{"compound": "C₂Nb₃Zn", "space_group": "P6₃/mmc", "method": "r2SCAN", "unit-cell volume (Z = 2) [Å³]": 161.6, "volume per atom [Å³]": 13.47}
{"compound": "NiRh₃", "space_group": "P6̄m2", "method": "PET-OMAD-S (machine-learned potential)", "unit-cell volume (4 atoms) [Å³]": 51.25}
{"compound": "LiNaNbO₆Ta", "space_group": "R3", "method": "PBE", "unit-cell volume (hexagonal axes) [Å³]": 375.3, "number of atoms in the cell": 30, "volume per atom [Å³]": 12.51}
{"compound": "In3GaP2As2", "space_group": "Cmm2", "method": "PBEsol", "unit-cell volume [Å³]": 405.2, "number of atoms in the cell": 16}
{"compound": "BrH₄ILi₂O₂", "space_group": "Pmm2", "method": "r2SCAN", "unit-cell volume [Å³]": 142.3, "number of formula units Z": 1}
{"compound": "AlB₂InP₂Sb₂", "space_group": "Pmm2", "method": "PBEsol", "unit-cell volume (8 atoms) [Å³]": 157.1}
{"compound": "SrMg5Pd2", "space_group": "Immm", "method": "PBEsol", "unit-cell volume (Z = 2) [Å³]": 360.4}
{"compound": "O₆Pb₂SnTi", "space_group": "Pmm2", "method": "PBEsol", "unit-cell volume (10 atoms) [Å³]": 131.5}
{"compound": "Na2Sc2ZrSe6", "space_group": "C2/m", "method": "r2SCAN+rVV10", "unit-cell volume (22 atoms) [Å³]": 536.4}
{"compound": "BiAsOS2", "space_group": "P4/nmm", "method": "rev-vdW-DF2", "unit-cell volume (10 atoms) [Å³]": 191.4, "volume per atom [Å³]": 19.14}
{"compound": "Ba₆O₁₇V₂W₂", "space_group": "R3̄m", "method": "r2SCAN", "unit-cell volume (hexagonal axes) [Å³]": 1217, "number of atoms in the cell": 81}
{"compound": "Be₄Si₁₉Sr₄", "space_group": "I4̄3m", "method": "r2SCAN", "unit-cell volume (54 atoms) [Å³]": 1011, "volume per atom [Å³]": 18.72}
{"compound": "Cd₃PbSe₂SnTe₃", "space_group": "C2", "method": "r2SCAN", "unit-cell volume (40 atoms) [Å³]": 1127}
{"compound": "TiS", "space_group": "P-6m2", "method": "PET-OMAD-S (machine-learned potential)", "unit-cell volume (Z = 1) [Å³]": 28.60, "volume per atom [Å³]": 14.30}
{"compound": "MgSiTe₃", "space_group": "R3m", "method": "rVV10", "unit-cell volume (hexagonal axes, 15 atoms) [Å³]": 426.7}
{"compound": "YOBr", "space_group": "P4/nmm", "method": "HSE06+D3", "unit-cell volume [Å³]": 124.5, "number of formula units Z": 2, "volume per atom [Å³]": 20.75}
{"compound": "cubic perovskite rubidium nickel fluoride", "method": "r2SCAN", "unit-cell volume [Å³]": 66.88, "number of formula units Z": 1, "volume per atom [Å³]": 13.38}
{"compound": "KSe₂Tl", "space_group": "I4/mcm", "method": "r2SCAN", "unit-cell volume (16 atoms) [Å³]": 473.2}
{"compound": "CsNa₂RbSe₂", "space_group": "P4mm", "method": "PET-MAD-S 1.6 (machine-learned potential)", "unit-cell volume [Å³]": 193.5, "number of formula units Z": 1}
{"compound": "TiFe2Ga", "space_group": "Fm-3m", "method": "r2SCAN", "remark": "doubtful", "unit-cell volume [Å³]": 211.1, "number of formula units Z": 4}
{"compound": "Bi₂Se", "space_group": "P3̄m1", "method": "r2SCAN+rVV10", "unit-cell volume (12 atoms) [Å³]": 372.0}
{"compound": "RuB (ruthenium monoboride)", "space_group": "P6₃/mmc", "method": "revTPSS", "unit-cell volume (Z = 2) [Å³]": 40.12}
{"compound": "BGaTa₄", "space_group": "Cmcm", "method": "r2SCAN", "unit-cell volume (Z = 4) [Å³]": 362.9, "volume per atom [Å³]": 15.12}
{"compound": "O₃Sr₂Zn", "space_group": "C2/c", "method": "r2SCAN", "unit-cell volume (Z = 8) [Å³]": 723.4}
{"compound": "BeS₃SeZn₃", "space_group": "Pmm2", "method": "r2SCAN+D3(BJ)", "unit-cell volume [Å³]": 149.0, "number of formula units Z": 1}
{"compound": "B₂Hf₂In", "space_group": "Cmmm", "method": "HSE06", "unit-cell volume (10 atoms) [Å³]": 148.7}
{"compound": "Cl₆Ga₂RbSc", "space_group": "R3", "method": "r2SCAN+rVV10", "unit-cell volume (hexagonal axes, Z = 3) [Å³]": 882.3, "volume per atom [Å³]": 29.41}
{"compound": "Al₅PdTi", "space_group": "P4/mmm", "method": "SevenNet-0 (machine-learned potential)", "unit-cell volume (Z = 1) [Å³]": 115.2}
{"compound": "In₃Pt₃Sn₂", "space_group": "Pmm2", "method": "PBE", "remark": "doubtful: the k-mesh, or the interpolation on it, may be too coarse", "unit-cell volume [Å³]": 185.0, "number of atoms in the cell": 8}
{"compound": "Fe₂SiTa₃", "space_group": "C2", "method": "r2SCAN", "unit-cell volume (Z = 20) [Å³]": 1729, "volume per atom [Å³]": 14.41}
{"compound": "Co₂Ir", "space_group": "C2/c", "method": "PET-OMat-S (machine-learned potential)", "unit-cell volume (12 atoms) [Å³]": 145.4}
{"compound": "C₃GeSi₃Sn", "space_group": "Pm", "method": "PBE", "unit-cell volume [Å³]": 233.2, "number of formula units Z": 2}